Simulation summary

compound, space group, method, result
ZrFeSi3, Cmmm, PBE, unit cell volume (Z = 4) 306.0 Å³
half-Heusler ScNiSb, F-43m, r2SCAN, volume of the unit cell (12 atoms) 225.3 Å³
Tl5BiS4, C2/m, r²SCAN+rVV10, unit cell volume (20 atoms) 569.0 Å³
SrCd3Ga, I4mm, PBEsol, unit cell volume (Z = 2) 242.5 Å³; volume per atom 24.25 Å³
Hf6Fe5Ni, Immm, PBEsol, cell volume V (24 atoms) 359.4 Å³; volume per atom 14.97 Å³
Fe2PtPd, Cmmm, PET-OMat-S (machine-learned potential), cell volume (8 atoms) 111.1 Å³; volume per atom 13.89 Å³
HfNi10ZnAl8, I4/m, r2SCAN, unit cell volume (Z = 2) 486.8 Å³; volume per atom 12.17 Å³
KAg2AcCl6, P-1, r²SCAN+rVV10, volume of the unit cell (20 atoms) 488.2 Å³; volume per atom 24.41 Å³
In3P2Sb, Imm2, PBEsol, unit cell volume 335.7 Å³; number of atoms in the cell 12
SrCa2O3, P-3m1, HSE06, volume of the conventional unit cell 89.22 Å³; number of formula units Z 1; volume per atom 14.87 Å³
Sn2HfGeN4, Cm, r2SCAN, cell volume 246.1 Å³; number of atoms in the cell 16
Bi4As2Se3, P-3m1, r²SCAN+rVV10, unit cell volume 252.5 Å³; number of atoms in the cell 9; volume per atom 28.05 Å³
AlMo4, I4/m, HSE06, unit cell volume 152.1 Å³; number of atoms in the cell 10
YFe2C2, I4/mmm, PET-OMat-S (machine-learned potential), cell volume 113.4 Å³; number of formula units Z 2
KFe2As2, I4/mmm, PBE, cell volume V 198.9 Å³; number of formula units Z 2; volume per atom 19.89 Å³
YCoGa3Ge, Cmcm, r2SCAN, unit cell volume 403.4 Å³; number of formula units Z 4